DFT results

- Ta2O5 (Pmmn), +3% uniaxial strain along [010]: DFT-r2SCAN frequency of the lowest Γ-point optical mode (negative values denote imaginary frequencies) 15.89 cm^-1, κl,avg (300 K) 10.10 W/(m·K), lattice thermal conductivity (κxx + κyy + κzz)/3 at room temperature with one isotope per element 10.11 W/(m·K) [measured: Ta2O5 (phase not stated): thermal conductivity = 0.12 W/(m K) (cross-plane, 0.5-2.0 um sputtered film on silicon)]
- Al1 Cu1 S4 Sn1(001) surface (Imma, #74): DFT-r2SCAN VBM depth below vacuum 5.9 eV
- Ir1 Te4 V1 (Cm, #8): r2SCAN+rVV10 cell volume per atom 25 Å³/atom
- Rb3AlO3 (P21/c): DFT-r2SCAN D_calc 3.89 g/cc, ΔE vs. competing phases 17 meV atom⁻¹, E_coh 4.14 eV atom⁻¹